First-principles data

a-Nb12.4Ti11.5Ta6.3O69.8 was studied in r2SCAN with HSE06's shift (remark: a learned potential made the glass), where its calculated Tauc gap equals 4.138 eV and its refractive index at 633 nm equals 2.265.
Within r2SCAN with HSE06's shift, a-Al20.5B11.2Si6.9O61.4 (remark: a learned potential made the glass) is found to have a calculated Tauc gap of 6.490 eV and a refractive index at 633 nm of 1.574.
Within r2SCAN with HSE06's shift, amorphous Ta69Ti19Sr12 oxide (remark: a learned potential made the glass) is found to have a calculated Tauc gap of 4.522 eV and a refractive index at 633 nm of 2.097.
a-B20.4Si19.6O40.2N19.8 was studied in r2SCAN with HSE06's shift (remark: a learned potential made the glass), where its calculated Tauc gap equals 5.239 eV and its refractive index at 633 nm equals 1.621.
amorphous Al58La36B6 oxynitride with 39% N was studied in r2SCAN with HSE06's shift (remark: a learned potential made the glass), where its calculated Tauc gap equals 4.002 eV and its refractive index at 633 nm equals 2.043.
amorphous germanium-tellurium-selenium (31 at.% Ge, 25 at.% Te and 44 at.% Se) was studied in r2SCAN with HSE06's shift (remark: a learned potential made the glass; this method failed a lab check: Tauc gap, between like materials), where its calculated Tauc gap equals 1.059 eV.
a-Hf13.6Mg11.7Al10.1Ti3.5O61.1 was studied in r2SCAN with HSE06's shift (remark: a learned potential made the glass), where its calculated Tauc gap equals 4.430 eV and its refractive index at 633 nm equals 1.910.
Within r2SCAN with HSE06's shift, amorphous Al50Si50 oxynitride with 19% N (remark: a learned potential made the glass) is found to have a calculated Tauc gap of 5.606 eV and a refractive index at 633 nm of 1.684.